DFT results

r2SCAN+rVV10 run on W3Se2S4 in P3m1 finished: mean Bader charge (W) = 1.36 e, mean Bader charge (Se) = -0.56 e, mean Bader charge (S) = -0.74 e
DFT (r2SCAN) run on Pb8O5(AsO4)2 in #12 finished: mean Bader charge (Pb) = 1.33 e, mean Bader charge (As) = 2.78 e, mean Bader charge (O) = -1.25 e
r2SCAN+rVV10 run on C10H7Cl2NO in #2 finished: mean Bader charge (C) = 0.24 e, mean Bader charge (H) = 0.08 e, mean Bader charge (O) = -1.16 e, mean Bader charge (N) = -1.30 e, mean Bader charge (Cl) = -0.24 e
DFT (r2SCAN) run on MgMnPd2 in #139 finished: mean Bader charge (Mg) = 1.59 e, mean Bader charge (Mn) = 0.72 e, mean Bader charge (Pd) = -1.16 e
DFT (r2SCAN) run on SrPdCuAl in #160 finished: mean Bader charge (Sr) = 1.38 e, mean Bader charge (Pd) = -1.86 e, mean Bader charge (Cu) = -0.83 e, mean Bader charge (Al) = 1.31 e
r2SCAN+rVV10 run on AgCuCdSiTe4 in #82 finished: mean Bader charge (Ag) = 0.11 e, mean Bader charge (Cu) = 0.21 e, mean Bader charge (Cd) = 0.60 e, mean Bader charge (Si) = 0.85 e, mean Bader charge (Te) = -0.44 e
DFT (r2SCAN) run on aluminium tantalate in #60 finished: mean Bader charge (Al) = 2.60 e, mean Bader charge (Ta) = 3.08 e, mean Bader charge (O) = -1.42 e
r2SCAN+rVV10 run on KCaScBr6 in #163 finished: mean Bader charge (K) = 0.86 e, mean Bader charge (Ca) = 1.56 e, mean Bader charge (Sc) = 1.94 e, mean Bader charge (Br) = -0.73 e